- TiTeO$_{x}$ glass (Ti:Te = 35:65): r²SCAN+rVV10 (remark: a learned potential made the glass) phonon contribution to the entropy at 300 K 2.62 k_B per atom, zero-point vibrational energy (ZPVE) 65.9 meV atom⁻¹
- indium zinc tin oxide glass (In$_{0.49}$Zn$_{0.26}$Sn$_{0.25}$O$_{1.495}$): r²SCAN+rVV10 (remark: a learned potential made the glass) phonon contribution to the entropy at 300 K 2.65 k_B per atom, zero-point vibrational energy (ZPVE) 61.8 meV atom⁻¹
- amorphous Fe74B13Sc13: DFT (r2SCAN) (remark: a learned potential made the glass) phonon contribution to the entropy at 300 K 3.26 k_B per atom, zero-point vibrational energy (ZPVE) 43.2 meV atom⁻¹
- Mo–W–B–N glass (44 at.% Mo, 6 at.% W, 40 at.% B and 10 at.% N): DFT (r2SCAN) (remark: a learned potential made the glass) phonon contribution to the entropy at 300 K 2.41 k_B per atom, zero-point vibrational energy (ZPVE) 67.8 meV atom⁻¹
- Hf$_{0.5}$Lu$_{0.3}$La$_{0.12}$Si$_{0.08}$O$_{x}$ glass: r²SCAN+rVV10 (remark: a learned potential made the glass) phonon contribution to the entropy at 300 K 2.59 k_B per atom, zero-point vibrational energy (ZPVE) 65.7 meV atom⁻¹
- cobalt-tungsten glass (50 at.% Co and 50 at.% W): DFT (r2SCAN) (remark: a learned potential made the glass; some cells are partly ordered) phonon contribution to the entropy at 300 K 4.05 k_B per atom, zero-point vibrational energy (ZPVE) 31.5 meV atom⁻¹
- zirconium aluminum oxynitride glass (Zr$_{0.9}$Al$_{0.1}$O$_{1.3}$N$_{0.433}$): r²SCAN+rVV10 (remark: a learned potential made the glass) phonon contribution to the entropy at 300 K 2.20 k_B per atom, zero-point vibrational energy (ZPVE) 70.2 meV atom⁻¹
- Ti$_{0.61}$Al$_{0.39}$O$_{x}$ glass: r²SCAN+rVV10 (remark: a learned potential made the glass) phonon contribution to the entropy at 300 K 1.84 k_B per atom, zero-point vibrational energy (ZPVE) 80.8 meV atom⁻¹